DFT results

[r²SCAN] Co2CrO6 (P-31m, no. 162): unit cell volume (Z = 1) = 92.52 Å³, volume per atom = 10.28 Å³
[MACE-MPA-0 (machine-learned potential)] Co2N2Sr (I4/mcm, no. 140): unit cell volume = 307.2 Å³, number of formula units Z = 4, volume per atom = 15.36 Å³
[r²SCAN] Mg2Zn2Se3Te (Pm): unit cell volume (8 atoms) = 208.3 Å³
[r²SCAN] Fe2GaGe2 (C2/m, no. 12): unit cell volume = 148.9 Å³, number of atoms in the cell = 10
[PET-OMat-S (machine-learned potential)] LiSbSeS (Cc): unit cell volume (16 atoms) = 376.2 Å³
[r²SCAN] AgSSeY (P21, no. 4): unit cell volume (8 atoms) = 186.0 Å³, volume per atom = 23.25 Å³
[GGA-PBEsol] H2KNaO2 (Pm, no. 6): unit cell volume = 78.93 Å³, number of formula units Z = 1, volume per atom = 13.16 Å³
[GGA-PBEsol] CuN2TiTl (P-4m2, no. 115): unit cell volume = 80.36 Å³, number of atoms in the cell = 5
[OFR2] CdSiP2 (I-42d): unit cell volume (Z = 4) = 336.3 Å³
[r²SCAN] GdInO3 (Pnma): unit cell volume = 264.0 Å³, number of formula units Z = 4
[r²SCAN] Heusler GaNi2Ti: unit cell volume = 199.7 Å³, number of atoms in the cell = 16, volume per atom = 12.48 Å³
[r²SCAN] Ac3BO6 (Cmc21, no. 36): unit cell volume = 669.2 Å³, number of atoms in the cell = 40, volume per atom = 16.73 Å³